crystal & symmetry & method & remark & net magnetic moment per f.u. [μB] \\
\hline
gadolinium tantalate (GdTaO4) & P2/c, No. 13 & r2SCAN & - & 0.00 \\
LaCd3Bi3 & P63/mmc & r2SCAN & - & 0.00 \\
Co2O5P & C2/c, No. 15 & HSE06 & - & 0.00 \\
Co4Ge4Nb3Ti & P-43m, No. 215 & r2SCAN & the magnetic order is undecided & 0.00 \\
P3Ru2Ti & P2_1/m, No. 11 & r²SCAN+rVV10 & - & 0.00 \\
CaSn4Te5 & I4/m, No. 87 & r²SCAN+rVV10 & - & 0.00 \\
In2SSe2 & I4_1md, No. 109 & r2SCAN & - & 0.00 \\
BiCa2O6V & Cmc2_1, No. 36 & r²SCAN+rVV10 & - & 0.00 \\
(C2N2SCl2)(Cl2) & P21/m & r²SCAN+D4 & - & 0.00 \\
CeO8PbV2 & I-4m2, No. 119 & r²SCAN+U & - & 0.00 \\
AsPtSb & P2_13, No. 198 & r2SCAN & - & 0.00 \\
InPdTi & Cmcm, No. 63 & r2SCAN & doubtful: two programs disagree under PBEsol; other calculations of this phase find no net moment & 0.69 \\
C6Cu3FeN6 & P-31m, No. 162 & mBEEF & another spin order may be lower & 1.00 \\
Cr3Fe5V & Imm2, No. 44 & optB86b-vdW & doubtful; another spin order may be lower & 9.08 \\
Be8IrS16Zn7 & P1, No. 1 & r2SCAN & the magnetic order is undecided & 3.00 \\
Ga4Sb2SnTe & I-42m, No. 121 & r²SCAN+rVV10 & - & 0.00 \\
B3S6Sc & Pa-3, No. 205 & r²SCAN+rVV10 & - & 0.00 \\
BaHfN2 & P6_3/mmc, No. 194 & r2SCAN & - & 0.00 \\
Rb3CePa2Te6 & C2/m & r²SCAN+rVV10 & - & 5.00 \\
O12Tl3Y5 & R-3, No. 148 & HSE06 & - & 0.00 \\
Cs2CoRhS4 & Imm2 & r2SCAN & another spin order may be lower & 1.99 \\
CNVZr & P3m1, No. 156 & RPBE & - & 0.33 \\
CaCoCu4O6 & Pmm2, No. 25 & MVS & another spin order may be lower & 2.71 \\
Th2AgAl3 & P6/mmm & r2SCAN & - & 0.00 \\